Computed values

When ScMg4 [I4/mmm] is calculated with r2SCAN, the fractional change in magnetic moment per fractional change in volume is 0.63 and the inverse volume compressibility is 42.9 GPa.
We ran r2SCAN on NbNi9Al2 [P4/mmm] and found that its fractional change in magnetic moment per fractional change in volume is 1.20 and its inverse volume compressibility is 212 GPa.
When CrPd2Au [P4/mmm] is calculated with r2SCAN, the fractional change in magnetic moment per fractional change in volume is 0.43 and the inverse volume compressibility is 159 GPa.
We ran r²SCAN+rVV10 on Ba3GaAs [C2/m] and found that its fractional change in magnetic moment per fractional change in volume is 0.80 and its inverse volume compressibility is 21.3 GPa.
When Y2MnPt3Al4 [P-4m2] is calculated with r2SCAN, the fractional change in magnetic moment per fractional change in volume is 0.58 and the inverse volume compressibility is 120 GPa.
When La3Co7Ni2 [R-3m] is calculated with r2SCAN, the fractional change in magnetic moment per fractional change in volume is 0.99 and the inverse volume compressibility is 103 GPa.
When TaCoRh2 [P4/mmm] is calculated with r2SCAN, the fractional change in magnetic moment per fractional change in volume is 1.33 and the inverse volume compressibility is 247 GPa.
When Cu2CrO4 [Fd-3m] is calculated with r²SCAN+U, the fractional change in magnetic moment per fractional change in volume is 0.29 and the inverse volume compressibility is 190 GPa.
We ran r2SCAN on BaMn2Ga9 [P6/mmm] and found that its fractional change in magnetic moment per fractional change in volume is 1.64 and its inverse volume compressibility is 59.1 GPa.
We ran r2SCAN on Sr2NiPd4Sn3 [P-4m2] and found that its fractional change in magnetic moment per fractional change in volume is 4.30 and its inverse volume compressibility is 78.4 GPa.
We ran r2SCAN on Ta4CoSi [I422] and found that its fractional change in magnetic moment per fractional change in volume is 10.7 and its inverse volume compressibility is 227 GPa.
We ran r2SCAN on La2NiIr3Ge4 [P-4m2] and found that its fractional change in magnetic moment per fractional change in volume is 1.75 and its inverse volume compressibility is 148 GPa.
When EuPt2Si2 [I4/mmm] is calculated with r2SCAN, the fractional change in magnetic moment per fractional change in volume is -0.06 and the inverse volume compressibility is 123 GPa.
We ran r2SCAN on Hf2MnRu [P4/mmm] and found that its fractional change in magnetic moment per fractional change in volume is 2.26 and its inverse volume compressibility is 119 GPa.
We ran r2SCAN on Ca3Co4Ga4 [I-43m] and found that its fractional change in magnetic moment per fractional change in volume is 1.86 and its inverse volume compressibility is 74.1 GPa.
When TiFePt6 [P4/mmm] is calculated with r2SCAN, the fractional change in magnetic moment per fractional change in volume is 0.25 and the inverse volume compressibility is 254 GPa.